Calculated properties

tetragonal FeO6SbSn [P4_2nm, no. 102] was studied in r²SCAN+U and HSE06 (remark: signs depend on the cell's orientation), where its piezoelectric constant d15 equals -0.3 pC/N, its piezoelectric constant d31 equals 0.0 pC/N and its piezoelectric constant d33 equals 0.0 pC/N.